DFT results

Crystal & Space group & System & Functional & K0 [GPa] & experiment \\
\hline
hexagonal tungsten carbide & - & in the WN lattice & DFT-LDA & 463 & unstrained WC (P-6m2): bulk modulus 383 GPa (ceramic, hot-pressed, 2.8 wt% W2C, about 1% porosity) \\
tetragonal RbZn2Sb2 & #139 & - & r2SCAN+rVV10 & 31 & - \\
hexagonal TiNbCo6 & #187 & - & r2SCAN meta-GGA & 247 & - \\
hexagonal WOsB4 & #187 & - & r2SCAN meta-GGA & 334 & - \\